DFT results

## TlAgCd2Se4 [I-42m]
r2SCAN+rVV10 results
unit-cell volume (Z = 2): 456.8 Å³
volume per atom: 28.55 Å³

## BaSr2S3 [Immm]
PBEsol results
unit-cell volume: 357.0 Å³
number of formula units Z: 2

## HgGa2GeP4 [I-4]
r2SCAN results
unit-cell volume: 340.2 Å³
number of formula units Z: 2
volume per atom: 21.26 Å³

## Cs2ZrF6 [P-3m1]
PET-MAD-S 1.6 (machine-learned potential) results
unit-cell volume (Z = 1): 175.6 Å³